According to r2SCAN, FeSO4F (C2/c) (remark: not the ground state) has a volume of the conventional unit cell (28 atoms) of 332.2 Å³.
At the r2SCAN level, LaPd2Ga (Pnma) shows a unit cell volume (Z = 4) of 317.6 Å³ and a volume per atom of 19.85 Å³.
At the r2SCAN level, Li2LaTa2O7 (I4/mmm) shows a unit cell volume (24 atoms) of 287.5 Å³.
At the r2SCAN level, ZrTiSi₂O₈ (I-4) shows a unit-cell volume of 225.1 Å³ and a number of formula units Z of 2.
At the WC level, Ba2ZrSnO6 (Fm-3m) shows a cell volume (40 atoms) of 571.4 Å³.
At the MACE-MPA-0 (machine-learned potential) level, KCaBi (P4/nmm) shows a unit cell volume of 238.6 Å³ and a number of formula units Z of 2.
According to r2SCAN+rVV10, MoInO₄ (Cmmm) has a volume of the conventional unit cell (Z = 2) of 143.3 Å³.
At the r2SCAN level, NaTeO₃ (R3) shows a unit cell volume (hexagonal axes, 30 atoms) of 377.4 Å³.
According to AM05, rocksalt CoO (Fm-3m) has a volume of the conventional unit cell (8 atoms) of 69.68 Å³ and a volume per atom of 8.710 Å³.
According to HSE06, TbBiO₃ (R3c) has a unit cell volume (hexagonal axes) of 497.7 Å³ and a number of formula units Z of 6.
At the r2SCAN+rVV10 level, AgHg₂GaTe₄ (I-42m) shows a volume of the conventional unit cell of 518.1 Å³ and a number of atoms in the cell of 16.
According to PBEsol, NbZrTi₂O₈ (P422) has a cell volume of 122.1 Å³ and a number of formula units Z of 1.
At the PET-MAD-S 1.6 (machine-learned potential) level, NbP (I4₁md) shows a cell volume (Z = 4) of 127.9 Å³.
At the PET-MAD-S 1.6 (machine-learned potential) level, NaAlF₄ (Cmcm) shows a unit cell volume (24 atoms) of 283.5 Å³.
At the r2SCAN+rVV10 level, SmPtGeBr₇ (Ibam) shows a conventional cell volume of 2854 Å³, a number of atoms in the cell of 80 and a volume per atom of 35.67 Å³.
According to r2SCAN+rVV10, In₂SnSe (I-42d) has a cell volume of 521.0 Å³, a number of formula units Z of 4 and a volume per atom of 32.56 Å³.